[r2SCAN meta-GGA] As4La5Sb in I4/mmm, +1.5% equibiaxial strain in (001): out-of-plane strain ε_⊥ for the (001) orientation = -0.457 %
[r2SCAN meta-GGA] ZrCoZn5 in P4/mmm, -1.6% biaxial strain in the (001) plane: out-of-plane strain ε_⊥ for the (001) orientation = 2.413 %
[r2SCAN meta-GGA] RhSn2 in I4/mcm, +2% equibiaxial strain in (001): out-of-plane strain ε_⊥ for the (001) orientation = -1.543 %
[HSE06 hybrid DFT] AlAs2B in P-4m2, -0.75% equibiaxial strain in (001): out-of-plane strain ε_⊥ for the (001) orientation = 0.480 %
[DFT (PBEsol)] AsSeSm in P4/nmm, -2.4% equibiaxial strain in (001): out-of-plane strain ε_⊥ for the (001) orientation = 2.274 %
[r2SCAN meta-GGA] AuIn2Ti3 in P4/mmm, -1.5% equibiaxial strain in (001): out-of-plane strain ε_⊥ for the (001) orientation = 1.696 %
[DFT (PBEsol)] Ir12Co2Ni in I4/m, +0.8% biaxial strain in the (001) plane: out-of-plane strain ε_⊥ for the (001) orientation = -0.747 %